formula	symmetry	method	result
La₂RhPt₄Sn₃	P4̄m2	r²SCAN	EFG V_zz (La) 7.66 ×10²¹ V/m²; EFG asymmetry parameter η at the La site 0.38; magnitude of C_Q(La) 38.2 MHz; position of the highest-frequency peak in the lanthanum NQR spectrum 8.06 MHz; EFG V_zz (Rh) -4.42 ×10²¹ V/m²; EFG asymmetry parameter η at the Rh site 0.00
SrPdInGa	R3m	r²SCAN	EFG V_zz (Sr) -3.27 ×10²¹ V/m²; EFG asymmetry parameter η at the Sr site 0.00; magnitude of C_Q(Sr) 24.1 MHz; position of the highest-frequency peak in the strontium NQR spectrum 4.02 MHz; EFG V_zz (Pd) 7.68 ×10²¹ V/m²; EFG asymmetry parameter η at the Pd site 0.00